Crystal & Space group & Case & Functional & Result \\
\hline
Fe₃Al(110) (Fm3̄m) on top of LiC(101) (Immm) & - & - & r²SCAN+rVV10 & smallest cross-interface atomic separation 1.84 Å; interfacial dipole 2.83 eV \\
CALYO & I4mm & - & r2SCAN & hole effective mass in the ab plane 0.81 m0 \\
Al₂Au₄Ba₃Zn₂ & P3̄m1 & - & r2SCAN & interband ε2 at 0.5 eV 72; interband ε2 at 0.75 eV 38; interband ε2 at 1 eV 29; interband ε2 at 1.25 eV 18; interband ε2 at 1.5 eV 18; interband ε2 at 2 eV 13 \\
BaIn₃Zn & I4mm & (112) slab & r2SCAN & r2SCAN E_ads(NH₃, molecular) -0.64 eV \\